orthorhombic Ca₂VO₄Cl [Pbcm], Cl(O), site multiplicity 8, Wyckoff letter e, coordinates 0.46 0.23 0.62 | r²SCAN with HSE06 band edges (remark: further charges may be stable) | (+1/0) defect level above the top of the valence band 3.04 eV | (+1/0) defect level below the bottom of the conduction band 1.89 eV
Pd2P2O7 [C2/c] | r²SCAN | conduction-band effective mass 36° off the bc-plane normal 0.94 m_e | me*[010] 1.8 m_e | me* at 36° from c 2.5 m_e
monoclinic Ni₃Ir₂B₂ [C2/m] | r²SCAN | EFG Vzz (B) 0.56 ×10²¹ V/m² | boron electric field gradient (EFG) asymmetry parameter 0.29 | absolute value of the nuclear quadrupole coupling constant of boron 0.545 MHz | position of the highest-frequency peak in the boron NQR spectrum 0.276 MHz
NaAuSn [Pnma] | r²SCAN | nearest-neighbour bond length d(Au–Sn) 2.73 Å | nearest-neighbour bond length d(Na–Au) 3.17 Å